DFT results

r2SCAN+rVV10 predicts that Hf₃Si₂(111) (P4/mbm) grown on aluminum nitride (101̄0) (P6₃mc) (remark: this method failed a lab check: work of separation) has a work of separation of 2.80 J/m².

r2SCAN+rVV10 predicts that R-3m NaErS2(0001) on I-42d CuInS2(101) has a work of separation of 0.269 J/m², a shortest distance across of 2.78 Å and an interface dipole of -1.32 eV.